DFT results

According to r2SCAN meta-GGA, Y2Cu2Ge3 (Cmcm, no. 63) has an avg. Bader vol. (Y) of 15.6 Å3, an avg. Bader vol. (Cu) of 14.5 Å3 and an avg. Bader vol. (Ge) of 22.3 Å3.
At the r2SCAN meta-GGA level, Co8Pt3 (C2/m, no. 12) shows an avg. Bader vol. (Co) of 10.4 Å3 and an avg. Bader vol. (Pt) of 17.1 Å3.
At the r2SCAN meta-GGA level, V4MoMn (P4/mmm) shows an avg. Bader vol. (V) of 12.0 Å3, an avg. Bader vol. (Mo) of 17.6 Å3 and an avg. Bader vol. (Mn) of 15.0 Å3.
According to r2SCAN meta-GGA, CaAg5Zn2 (Immm, no. 71) has an avg. Bader vol. (Ca) of 15.2 Å3, an avg. Bader vol. (Ag) of 21.1 Å3 and an avg. Bader vol. (Zn) of 16.6 Å3.
According to r2SCAN meta-GGA, Li2Pr2Ge3 (Cmcm, no. 63) has an avg. Bader vol. (Li) of 3.5 Å3, an avg. Bader vol. (Pr) of 22.8 Å3 and an avg. Bader vol. (Ge) of 31.4 Å3.
At the r2SCAN meta-GGA level, Ca2Pt3Sn (R-3m, no. 166) shows an avg. Bader vol. (Ca) of 13.3 Å3, an avg. Bader vol. (Pt) of 24.4 Å3 and an avg. Bader vol. (Sn) of 19.8 Å3.
According to r2SCAN meta-GGA, ZrVAg (P4/nmm, no. 129) has an avg. Bader vol. (Zr) of 17.7 Å3, an avg. Bader vol. (V) of 16.0 Å3 and an avg. Bader vol. (Ag) of 20.6 Å3.
At the r²SCAN+rVV10 level, Ag8TeBr6 (R-3, no. 148) shows an avg. Bader vol. (Ag) of 20.3 Å3, an avg. Bader vol. (Te) of 29.1 Å3 and an avg. Bader vol. (Br) of 29.3 Å3.